Within r2SCAN with HSE06 band edges, Ta_Sc in double perovskite Ba2ScTaO6 (growth conditions most conducive to defect formation) is found to have a formation energy ΔEf with the Fermi level at the center of the bandgap of -3.45 eV.

Within r2SCAN with HSE06 band edges, V_Y in yttrium aluminum oxide Y3AlO6 (Cmc21) (8b site (0.19, 0.39, 0.04), under growth conditions most favorable to the defect) is found to have a formation energy ΔEf with the Fermi level at the center of the bandgap of 1.48 eV.

N_i in In2(CN2)3 (R-3c) (in equilibrium with the host's decomposition products) was studied in r2SCAN with HSE06 band edges (remark: further charges may be stable), where its formation energy ΔEf with the Fermi level at the center of the bandgap equals 3.59 eV.

Within r2SCAN with HSE06 band edges, H_i in indium oxide InO (I4/mmm) (growth conditions most conducive to defect formation) is found to have a formation energy ΔEf with the Fermi level at the center of the bandgap of 1.08 eV.

N_O in NbO(AsO4) (P4/n) (8g site at (0.05, 0.7, 0.77), under growth conditions most favorable to the defect) was studied in r2SCAN with HSE06 band edges (remark: further charges may be stable), where its formation energy ΔEf with the Fermi level at the center of the bandgap equals 4.13 eV.

Se_i in calcium gallium selenide CaGa2Se4 (Fddd) (growth conditions most conducive to defect formation) was studied in r2SCAN with HSE06 band edges, where its formation energy ΔEf with the Fermi level at the center of the bandgap equals 1.11 eV.

Within r2SCAN+rVV10 with HSE06 band edges, La on Sr's site in SrAu2S2 (I41/amd) (in the growth that favours it most) (remark: further charges may be stable) is found to have a formation energy ΔEf with the Fermi level at the center of the bandgap of 1.03 eV.

Al_Ga in luzonite Ga3AlAs4 (growth conditions most conducive to defect formation) was studied in r2SCAN with HSE06 band edges, where its formation energy ΔEf with the Fermi level at the center of the bandgap equals 0.02 eV.

Within r2SCAN with HSE06 band edges, N_O in strontium yttrium aluminum oxide Sr6Y2Al4O15 (C2) (2a site, fractional coordinates 0, 0.5, 0, growth limit where the defect forms most readily) is found to have a formation energy ΔEf with the Fermi level at the center of the bandgap of 1.67 eV.

Within r2SCAN+rVV10 with HSE06 band edges, F on O's site in C7H7NO6Sr (P-1) (site 2i at 0.35 0.85 0.47, in equilibrium with the phases into which the crystal would decompose) is found to have a formation energy ΔEf with the Fermi level at the center of the bandgap of 1.07 eV.

Interstitial O in SrAl2O4 (P63) (in the growth that favours it most) was studied in r2SCAN with HSE06 band edges (remark: further charges may be stable), where its formation energy ΔEf with the Fermi level at the center of the bandgap equals 1.90 eV.

Sn_As in Ge2SiAs3 (C2/m) (Wyckoff position 4i (0.34, 0, 0.95), at the chemical potential limit that most favours the defect) was studied in r2SCAN+rVV10 with HSE06 band edges, where its formation energy ΔEf with the Fermi level at the center of the bandgap equals 0.70 eV.

V_Cs in cesium sodium telluride CsNaTe (P4/nmm) (growth conditions most conducive to defect formation) was studied in r2SCAN+rVV10 with HSE06 band edges (remark: further charges may be stable), where its formation energy ΔEf with the Fermi level at the center of the bandgap equals 0.17 eV.

Cr on As's site in As2O5 (P41212) (site 4a at 0.72 0.72 0, in equilibrium with the phases into which the crystal would decompose) was studied in r2SCAN with HSE06 band edges, where its formation energy ΔEf with the Fermi level at the center of the bandgap equals 1.37 eV.

S_P in strontium scandium phosphide Sr3ScP3 (P21/c) (4e (0.38, 0.08, 0.66), under optimal growth conditions for forming this defect) was studied in r2SCAN+rVV10 with HSE06 band edges (remark: further charges may be stable), where its formation energy ΔEf with the Fermi level at the center of the bandgap equals 0.32 eV.

Within r2SCAN with HSE06 band edges, N_O in β-Ga2O3 (C2/m) (Wyckoff position 4i (0.5, 0, 0.76), at the chemical potential limit that most favours the defect) is found to have a formation energy ΔEf with the Fermi level at the center of the bandgap of 1.99 eV.

Se_S in Ge2SeS (P21/m) (growth conditions most conducive to defect formation) was studied in r2SCAN+rVV10 with HSE06 band edges, where its formation energy ΔEf with the Fermi level at the center of the bandgap equals 0.08 eV.

Interstitial Bi in Bi4Ge3O12 (I-43d) (in the growth that favours it most) was studied in r2SCAN with HSE06 band edges, where its formation energy ΔEf with the Fermi level at the center of the bandgap equals 3.02 eV.

Within r2SCAN with HSE06 band edges, H_i in hafnium zirconium oxide Hf3ZrO8 (P1) (growth conditions most conducive to defect formation) is found to have a formation energy ΔEf with the Fermi level at the center of the bandgap of 1.11 eV.

Mg vacancy in MgZn7Se8 (F-43m) (in the growth that favours it most) was studied in r2SCAN with HSE06 band edges (remark: further charges may be stable), where its formation energy ΔEf with the Fermi level at the center of the bandgap equals 1.13 eV.

F on S's site in MgCd4S5 (I-4) (site 8g at 0.1 0.81 0.76, in the growth that favours it most) was studied in r2SCAN+rVV10 with HSE06 band edges (remark: further charges may be stable), where its formation energy ΔEf with the Fermi level at the center of the bandgap equals 1.31 eV.

P on O's site in HfZrO4 (P21) (site 2a at 0.43 0.14 0.37, in the growth that favours it most) was studied in r2SCAN with HSE06 band edges (remark: further charges may be stable), where its formation energy ΔEf with the Fermi level at the center of the bandgap equals 4.04 eV.

Within r2SCAN+rVV10 with HSE06 band edges, V_Cd in Ag2CdSnSe2S2 (Fmm2) (growth conditions most conducive to defect formation) is found to have a formation energy ΔEf with the Fermi level at the center of the bandgap of 1.45 eV.

Within r2SCAN with HSE06 band edges, P_N in 3C-AlN (growth conditions most conducive to defect formation) (remark: further charges may be stable) is found to have a formation energy ΔEf with the Fermi level at the center of the bandgap of 2.76 eV.

Within r2SCAN with HSE06 band edges, O_i in zirconium titanium oxide Zr3TiO8 (I-42m) (growth conditions most conducive to defect formation) (remark: further charges may be stable) is found to have a formation energy ΔEf with the Fermi level at the center of the bandgap of 2.64 eV.

Within r2SCAN with HSE06 band edges, O_Se in BiCuOSe (P4/nmm) (growth conditions most conducive to defect formation) is found to have a formation energy ΔEf with the Fermi level at the center of the bandgap of 0.99 eV.

Within r2SCAN+rVV10 with HSE06 band edges, Sb_S in CdAl4Sb4S (R3m) (growth conditions most conducive to defect formation) is found to have a formation energy ΔEf with the Fermi level at the center of the bandgap of 0.14 eV.

Within r2SCAN with HSE06 band edges, N_O in zinc zirconium niobium oxide ZnZrNb2O8 (P2) (2e (0.28, 0.8, 0.81), under optimal growth conditions for forming this defect) (remark: further charges may be stable) is found to have a formation energy ΔEf with the Fermi level at the center of the bandgap of 2.11 eV.

Within r2SCAN with HSE06 band edges, O_i in SrSn(PO4)2 (C2/c) (growth conditions most conducive to defect formation) is found to have a formation energy ΔEf with the Fermi level at the center of the bandgap of 3.10 eV.

Within r2SCAN+rVV10 with HSE06 band edges, H_i in triclinic NbS3 (growth conditions most conducive to defect formation) (remark: further charges may be stable) is found to have a formation energy ΔEf with the Fermi level at the center of the bandgap of 1.47 eV.

Within r2SCAN with HSE06 band edges, Cl_O in beta-B2O3 (Cmc21) (4a site, fractional coordinates 0, 0.25, 0.93, growth limit where the defect forms most readily) (remark: further charges may be stable) is found to have a formation energy ΔEf with the Fermi level at the center of the bandgap of 3.49 eV.

C_O in BaSn2O2(OH)2 (P21/m) (2e site (0.79, 0.25, 0.71), in equilibrium with the decomposition products of the host) was studied in r2SCAN+rVV10 with HSE06 band edges, where its formation energy ΔEf with the Fermi level at the center of the bandgap equals 2.47 eV.